Simulation summary

We ran r2SCAN on FeSi-type PtAl and found that its cell volume V (8 atoms) is 116.2 Å³.
When Bi3Ta2N3O4 [I-4m2] is calculated with PBEsol, the cell volume is 325.8 Å³, the number of atoms in the cell is 24 and the volume per atom is 13.57 Å³.
When EuCuSH [P4/nmm, tetragonal] is calculated with PBEsol, the cell volume V (8 atoms) is 117.1 Å³ and the volume per atom is 14.63 Å³.
We ran r2SCAN on Ba$_2$CdTeO$_6$ [R$\bar{3}$, rhombohedral] and found that its unit cell volume (hexagonal axes, 30 atoms) is 440.1 Å³.
We ran PET-OMat-S (machine-learned potential) on antifluorite magnesium germanide and found that its unit-cell volume (12 atoms) is 263.5 Å³.
We ran GFN1-xTB (tight binding) on SiGe [P$\bar{3}$m1, trigonal] and found that its unit cell volume is 92.23 Å³ and its number of formula units Z is 2.
When tin [Pbam, orthorhombic] is calculated with GFN1-xTB (tight binding), the unit-cell volume is 573.1 Å³ and the number of atoms in the cell is 16.
We ran MS2 on strontium hydroxide [Pnma, orthorhombic] and found that its cell volume (20 atoms) is 233.8 Å³ and its volume per atom is 11.69 Å³.
We ran PBEsol on AgCu$_3$O$_2$ [R$\bar{3}$m, rhombohedral] and found that its cell volume (hexagonal axes, 18 atoms) is 247.9 Å³.
We ran PBEsol on GaSc$_4$N$_5$ [Imm2, orthorhombic] and found that its volume of the unit cell (20 atoms) is 272.2 Å³.
When CaBiO$_2$Cl [Cmcm, orthorhombic] is calculated with HSE06+D3, the unit cell volume (Z = 4) is 352.8 Å³.
We ran PET-MAD-S 1.6+D3(BJ) (machine-learned potential) on CN$_6$O [Pnma, orthorhombic] and found that its volume of the conventional unit cell (32 atoms) is 425.2 Å³.